compound & symmetry & system & functional & remark & surface energy [J/m²] \\
\hline
(0 2 1) monoclinic Ag8Hg4Sn3MoSe16 surface & Cm & - & r2SCAN+rVV10 & - & 0.3 \\
(2 1 1) cubic Cu3VS4 surface & P-43m & - & r2SCAN & may be polar & 0.7 \\
(1 0 -1) monoclinic LaPt2Ge2 surface & P2_1/c & - & r2SCAN & - & 1.2 \\
(2 1 1) tetragonal SrAg2O2 surface & I4_1/amd & - & r2SCAN & may be polar & 0.8 \\
Cu3TaTe2S2 & Cmm2 & (110) surface & r2SCAN & - & 0.4 \\
(1 0 1) tetragonal CuScOSe surface & P4/nmm & terminated by Se over CuO & r2SCAN & - & 0.8 \\
(0 1 0) orthorhombic Ge5Si3O16 surface & Cmmm & - & r2SCAN & - & 1.2 \\
(1 0 0) monoclinic Tm2Mo3Si4 surface & P2_1/c & terminated by Si over Tm & r2SCAN & - & 1.8 \\
(0001) rhombohedral HgGa4Sb4Te surface & R3m & - & r2SCAN+rVV10 & may be polar & 0.5 \\
LaCuSb2 & P4/nmm & (100) surface, ending in LaCuSb2 over LaCuSb2 & r2SCAN+rVV10 & - & 1.1 \\
Cs2AuBi & Cmcm & (110) surface & r2SCAN & - & 0.2 \\
LiAg7Cr8Hf8S32 & Fmm2 & (101) surface & r2SCAN & - & 0.7 \\
rock-salt SrO & Fm-3m & (110) surface, ending in half a plane of SrO over SrO & r2SCAN & - & 1.0 \\
(1 1 0) tetragonal MnCoGa surface & I4mm & slab thickness = 8.3 Å & HSEsol & doubtful: it includes the strain energy of another functional's geometry & 1.6 \\
(1 0 2) monoclinic SrMo2O4(AsO4)2 surface & P2_1/c & - & r2SCAN & - & 0.5 \\
(1 0 2) tetragonal Ni4Pd3Cu surface & P4mm & - & r2SCAN & - & 1.9 \\